Simulation summary

| Compound | Space group | Theory | Result |
|---|---|---|---|
| lanthanum manganese nitride (La3MnN) | P4/mmm, #123 | MACE-MPA-0 (machine-learned potential) | unit cell volume 122.0 Å³; number of atoms in the cell 5; volume per atom 24.39 Å³ |
| Ag-Al compound AgAl | P-6m2, #187 | PBE | unit cell volume 33.89 Å³; number of atoms in the cell 2 |